Formula  Space group  Theory  Result
orthorhombic Sc3BC4  Immm  r2SCAN  cell volume (16 atoms) 166.4 Å³
PbSi3C2Ge2  Cm  MS2  cell volume V (16 atoms) 287.4 Å³
NbRh  P4/mmm  MACE-MPA-0 (machine-learned potential)  cell volume (2 atoms) 32.02 Å³
rhombohedral In2Ga3AsSb4  R3m  PBEsol  cell volume (hexagonal axes) 890.1 Å³; number of formula units Z 3